Computed values

Q: What does r2SCAN+rVV10 give for a V5Ru2Os(116) slab (space group I4/mmm)?
A: The work function is 4.41 eV.